DFT results

At the DFT-PBE level, HfSiC2 [P3m1] shows a volume of the unit cell (Z = 1) of 53.52 Å³.
According to HSE06+D3, GaBiS [C2/m] has a volume of the unit cell of 333.7 Å³ and a number of formula units Z of 4.
According to r²SCAN+rVV10, PtCrSe4 [C2/m] has a volume of the unit cell (12 atoms) of 247.1 Å³.
At the PET-OMat-S (machine-learned potential) level, Ni6Zn2C [Fm-3m] shows a volume of the unit cell of 388.7 Å³ and a number of formula units Z of 4.